Simulation summary

compound & symmetry & theory & remark & magnetic moment [μB/formula unit] \\
\hline
CuMoO4-III & P-1 & PBEsol & not the ground state; doubtful: two programs disagree under PBEsol & 0.89 \\
Ti2SeS2 & P-1, #2 & r2SCAN+rVV10 & - & 0.00 \\